PBE gives K3LuCl6 (P-31c) a unit cell volume (Z = 2) of 704.6 Å³. r2SCAN+U gives Fe8TiO14 (R3) a cell volume V (hexagonal axes, 207 atoms) of 2136 Å³ and a volume per atom of 10.32 Å³. r2SCAN gives TiZr2O6 (Immm) a cell volume V of 187.2 Å³, a number of formula units Z of 2 and a volume per atom of 10.40 Å³. r2SCANh gives Li7Ag2Ta15O44 (R3) a unit cell volume (hexagonal axes, Z = 3) of 2419 Å³ and a volume per atom of 11.86 Å³. MACE-MPA-0 (machine-learned potential) predicts that CdHgBe2S4 (I-42m) has a unit-cell volume (16 atoms) of 316.4 Å³. r2SCAN gives HfTa3N6 (Ia-3) a unit cell volume of 947.2 Å³ and a number of formula units Z of 8. CHGNet 0.3.0 (machine-learned potential) predicts that Hg-1223 (HgBa2Ca2Cu3O8) has a cell volume (16 atoms) of 243.5 Å³. r2SCAN+rVV10 gives C15H19CoO (P-1) a unit cell volume of 625.7 Å³ and a number of formula units Z of 2. r2SCAN+rVV10 predicts that SrZnBr4 (I-42m) has a unit-cell volume (Z = 2) of 370.8 Å³. HSE06 predicts that CsCdAuS2 (Cmme) has a volume of the unit cell of 592.0 Å³ and a number of formula units Z of 4. PBEsol gives SnF2 (tin(II) fluoride) (Fm-3m) a unit-cell volume of 194.7 Å³ and a number of formula units Z of 4. rigid-ion Morse (force field) predicts that Ba2Al2O5 (P4/mmm) has a cell volume V of 120.2 Å³ and a number of formula units Z of 1.